crystal & space group & functional & 450 nm reflectance [%] & 550 nm reflectance [%] & 633 nm reflectance [%] & 650 nm reflectance [%] \\
\hline
C15b MgNdNi$_4$ & - & r²SCAN & 47 & 55 & 66 & 66 \\
CHf$_3$In & Cmcm & r²SCAN & 43 & 46 & 47 & 46 \\
Co$_2$NbPd & P4/mmm & r²SCAN & 69 & 67 & 67 & 67 \\
Al$_7$Sr$_2$Zn & P-4m2 & r²SCAN & 64 & 60 & 59 & 59 \\
IrNTi$_6$ & P-1 & r²SCAN & 53 & 55 & 56 & 56 \\
GaMg$_5$Zn$_4$ & P4/mmm & r²SCAN & 76 & 74 & 90 & 91 \\
ordered Zr$_{0.8}$Ti$_{0.2}$N & I4/m & r²SCAN & 61 & 83 & 89 & 90 \\
CuS & P6$_3$mc & r²SCAN & 17 & 75 & 86 & 87 \\
Se$_2$SiY$_3$ & Immm & r²SCAN & 31 & 31 & 31 & 31 \\
AcPtSn2 & Cmcm & r²SCAN & 47 & 48 & 49 & 49 \\
GaRhTi$_2$ & P4/mmm & r²SCAN & 50 & 55 & 55 & 56 \\
N$_6$TaTi$_2$Zr$_3$ & C2/m & r²SCAN & 68 & 84 & 88 & 88 \\
Ga$_2$Si$_2$Sr$_3$ & Immm & r²SCAN & 44 & 43 & 40 & 40 \\
BiPd$_4$ & Imma & r²SCAN & 57 & 60 & 62 & 62 \\
Ca$_2$GeIr$_2$ & C2/c & r²SCAN & 43 & 43 & 40 & 40 \\
Mg$_4$PdPt$_5$ & Pmmm & r²SCAN & 56 & 61 & 61 & 61 \\
B$_2$LuOs$_3$ & P6/mmm & r²SCAN & 39 & 51 & 61 & 61 \\
GaGe$_2$Ta$_5$ & I4/mcm & r²SCAN & 45 & 50 & 51 & 51 \\
Ga$_8$Rh$_4$Sc$_3$ & Fm-3m & r²SCAN & 43 & 47 & 46 & 48 \\
Ca$_2$Pt$_2$Zn$_3$ & C2/m & r²SCAN & 45 & 60 & 67 & 68 \\
Y2MgSe3 & I4/mmm & r²SCAN & 14 & 41 & 42 & 42 \\
SbSnZr$_6$ & Amm2 & r²SCAN & 49 & 54 & 56 & 56 \\
Ge$_2$OSc$_4$ & I4/mmm & r²SCAN & 41 & 46 & 42 & 42 \\
ordered Hf$_{1.5}$Zr$_{1.5}$Sn & Pmmm & r²SCAN & 51 & 47 & 55 & 60 \\